Calculated properties

Calculations on Ba₂TlNbO₆ (No. 148) (+1.6% axial strain in the [0001] direction) with TASK (remark: doubtful) yield a hole effective mass mh* harmonically averaged over directions of 0.692 m_e.
Calculations on Cd3SbCl3 (Pm) with r2SCAN meta-GGA yield a hole effective mass mh* harmonically averaged over directions of 0.269 m_e, a Hill shear modulus of 6.29 GPa, a modulus of elasticity (Hill average) of 16.39 GPa, a ν_VRH of 0.303 and a polycrystalline longitudinal sound velocity of 2.367 km s⁻¹.
With r2SCAN meta-GGA, we obtain for LiVOsPb (No. 216) a hole effective mass mh* harmonically averaged over directions of 0.562 m_e.
With DFT-LDA, we obtain for BaSrLi2P2 (P-3m1) a hole effective mass mh* harmonically averaged over directions of 0.214 m_e, a Hill shear modulus of 37.06 GPa, a modulus of elasticity (Hill average) of 89.20 GPa, a second-order elastic constant C11 of 107.0 GPa and a second-order elastic constant C12 of 21.23 GPa.
Calculations on PoAsBr (No. 156) with rev-vdW-DF2 (remark: doubtful: the gap is so narrow that the bands may be inverted) yield a hole effective mass mh* harmonically averaged over directions of 0.157 m_e.
Calculations on Ba₆Cu₂AuBi₃ (No. 71) with r2SCAN meta-GGA yield a hole effective mass mh* harmonically averaged over directions of 0.335 m_e.
Calculations on ordered Rb₀.₅Na₀.₅PbP (No. 156) with DFT-LDA yield a hole effective mass mh* harmonically averaged over directions of 0.384 m_e.
Calculations on CaAgSeI (R-3m) with r²SCAN+D3(BJ) yield a hole effective mass mh* harmonically averaged over directions of 0.954 m_e.
With r2SCAN meta-GGA, we obtain for Sr₂SiTeSe₃ (No. 11) a hole effective mass mh* harmonically averaged over directions of 0.598 m_e.
With GGA-PBEsol, we obtain for CaLaAuSSe₂ (No. 63) (at a pressure of 4 GPa) a hole effective mass mh* harmonically averaged over directions of 0.502 m_e.
Calculations on Ge₂H₄O₂SSe (No. 7) (at a pressure of 4 GPa) with r²SCAN+D3(BJ)-ATM yield a hole effective mass mh* harmonically averaged over directions of 1.045 m_e.
With MS0, we obtain for ordered In₀.₇₅Ga₀.₂₅Te₀.₅S₀.₅ (No. 8) a hole effective mass mh* harmonically averaged over directions of 0.390 m_e.
With r2SCAN meta-GGA, we obtain for Bi₂ScS₄I (No. 12) (remark: doubtful) a hole effective mass mh* harmonically averaged over directions of 0.544 m_e.
With GGA-PBEsol, we obtain for NaAcPb₂Se₄ (No. 139) a hole effective mass mh* harmonically averaged over directions of 0.131 m_e, a Hill shear modulus of 24.41 GPa, a modulus of elasticity (Hill average) of 62.67 GPa, a second-order elastic constant C11 of 126.1 GPa, a second-order elastic constant C12 of 14.72 GPa and a second-order elastic constant C13 of 14.51 GPa.
Calculations on PbCdZnSe₃ (No. 156) with r2SCAN meta-GGA yield a hole effective mass mh* harmonically averaged over directions of 0.640 m_e.
With optB88-vdW, we obtain for Rb2NaLiZn2Se4 (C222) (remark: doubtful) a hole effective mass mh* harmonically averaged over directions of 1.122 m_e.
With GAM, we obtain for Ga3BP4 (Cm) a hole effective mass mh* harmonically averaged over directions of 0.327 m_e and a ΔH_mix relative to BP (P63mc) and GaP (P63mc) of 194.3 meV/atom.
With r2SCAN meta-GGA, we obtain for NaCuHgSiS4 (I-4) a hole effective mass mh* harmonically averaged over directions of 1.734 m_e.
Calculations on barium fluoride (No. 194) with DFT-LDA yield a hole effective mass mh* harmonically averaged over directions of 2.082 m_e.
Calculations on tetragonal zirconia with GLLB-SC (remark: doubtful) yield a hole effective mass mh* harmonically averaged over directions of 1.799 m_e.
With GGA-PBEsol, we obtain for CaIn₂Te₄ (No. 97) (-4.5% (001) biaxial strain) a hole effective mass mh* harmonically averaged over directions of 0.360 m_e, an E_strain of 27.69 meV/atom and an average in-plane normal stress (+ tensile, − compressive) of -3.180 GPa.
With mBEEF, we obtain for ordered K₂Se₀.₅Te₀.₅ (No. 166) (remark: doubtful) a hole effective mass mh* harmonically averaged over directions of 2.594 m_e.
Calculations on YGaOSe₂ (No. 129) with AM05 yield a hole effective mass mh* harmonically averaged over directions of 0.423 m_e.
Calculations on LaHI₂ (No. 160) with GGA-PBEsol yield a hole effective mass mh* harmonically averaged over directions of 2.716 m_e.
With r²SCAN+D3(BJ), we obtain for Bi7SbSe12 (Pm) (on the lattice of Bi7SbS12) a hole effective mass mh* harmonically averaged over directions of 0.581 m_e.
With GAM, we obtain for ordered Al₀.₅In₀.₅VO₄ (No. 12) a hole effective mass mh* harmonically averaged over directions of 2.131 m_e, a Hill shear modulus of 52.17 GPa, a modulus of elasticity (Hill average) of 131.6 GPa, an ω_max(Γ) of the simulation cell of 912.5 cm-1, a ΔH_mix relative to InVO₄ (Cmcm) and AlVO₄ (Cmcm) of -3.282 meV/atom and a ν_VRH of 0.261.
With GGA-PBEsol, we obtain for Cs₂TeSOF₄ (No. 8) (remark: doubtful) a hole effective mass mh* harmonically averaged over directions of 3.281 m_e.
With rVV10, we obtain for C2H10N2O5 (P21212) (at 8 GPa) (remark: doubtful) a hole effective mass mh* harmonically averaged over directions of 2.527 m_e.
With GGA-PBEsol, we obtain for Zr3PdPt3As4 (Cm) a hole effective mass mh* harmonically averaged over directions of 0.329 m_e and a ΔH_mix relative to Zr₃Pt₄As₄ (I-42m) and Zr₃Pd₄As₄ (I-42m) of -0.231 meV/atom.
Calculations on Ga₂STe₂ (No. 44) (+0.75% (100) biaxial strain) with HLE17 yield a hole effective mass mh* harmonically averaged over directions of 0.643 m_e.
Calculations on ordered ScSi₀.₅Ge₀.₅Se₃ (No. 146) with mTASK yield a hole effective mass mh* harmonically averaged over directions of 2.296 m_e.
Calculations on zinc aluminate spinel (No. 227) (+1% axial strain in the [110] direction) with LAK (remark: doubtful) yield a hole effective mass mh* harmonically averaged over directions of 1.005 m_e.